When Zn₂InSb₂ [I4/mmm] is calculated with WC (remark: doubtful: it includes the strain energy of another functional's geometry), the energy relative to the P-3m1 structure is 46.52 meV/atom.